Hf2Rh4Pd2B [I4/mmm] was studied in r2SCAN meta-GGA, where its B quadrupolar coupling constant C_Q (absolute value) equals 0.565 MHz and its B NQR frequency ν_NQR (highest line) equals 0.283 MHz.

TaCo3B2 [P6/mmm] was studied in r2SCAN meta-GGA, where its Co quadrupolar coupling constant C_Q (absolute value) equals 2.68 MHz, its Co NQR frequency ν_NQR (highest line) equals 0.539 MHz, its B-site V_zz equals -0.80 ×10²¹ V/m², its quadrupole asymmetry parameter for boron equals 0.00, its B quadrupolar coupling constant C_Q (absolute value) equals 0.785 MHz and its B NQR frequency ν_NQR (highest line) equals 0.393 MHz.

TiRuAs [Pnma] was studied in r2SCAN meta-GGA, where its Ru quadrupolar coupling constant C_Q (absolute value) equals 34.9 MHz, its Ru NQR frequency ν_NQR (highest line) equals 10.4 MHz, its As-site V_zz equals 2.27 ×10²¹ V/m², its quadrupole asymmetry parameter for arsenic equals 0.47, its As quadrupolar coupling constant C_Q (absolute value) equals 17.0 MHz and its As NQR frequency ν_NQR (highest line) equals 8.83 MHz.

Within r2SCAN meta-GGA, CaCoZn2Ga [P4/mmm] is found to have a Co quadrupolar coupling constant C_Q (absolute value) of 3.77 MHz, a Co NQR frequency ν_NQR (highest line) of 0.808 MHz, a Zn-site V_zz of -11.4 ×10²¹ V/m², a quadrupole asymmetry parameter for zinc of 0.11, a Zn quadrupolar coupling constant C_Q (absolute value) of 33.8 MHz and a Zn NQR frequency ν_NQR (highest line) of 10.1 MHz.